First-principles data

KSmSe4 in #125; r²SCAN+rVV10; me* (DOS): 2.2 mₑ; CB effective density of states at 300 K: 8.2e+19 cm^-3; energy of the next conduction band above the lowest one: 0.34 eV; mh*: 0.45 mₑ; hole density-of-states effective mass: 0.97 mₑ; effective density of states for holes at T = 300 K: 2.4e+19 cm^-3
Ca2ZrTiGe2O10 in P-1; DFT-r2SCAN; me* (DOS): 5.3 mₑ; CB effective density of states at 300 K: 3.1e+20 cm^-3; energy of the next conduction band above the lowest one: 0.27 eV; mh*: 2.9 mₑ; hole density-of-states effective mass: 4.6 mₑ; effective density of states for holes at T = 300 K: 2.5e+20 cm^-3
Al2Se3 in #62; DFT-r2SCAN; me* (DOS): 1.8 mₑ; CB effective density of states at 300 K: 6.1e+19 cm^-3; energy of the next conduction band above the lowest one: 0.00 eV; mh*: 1.4 mₑ; hole density-of-states effective mass: 3.9 mₑ; effective density of states for holes at T = 300 K: 1.9e+20 cm^-3
Sr4PbO5 in I4; DFT-r2SCAN; me* (DOS): 1.3 mₑ; CB effective density of states at 300 K: 3.8e+19 cm^-3; energy of the next conduction band above the lowest one: 0.57 eV; mh*: 0.92 mₑ; hole density-of-states effective mass: 5.5 mₑ; effective density of states for holes at T = 300 K: 3.3e+20 cm^-3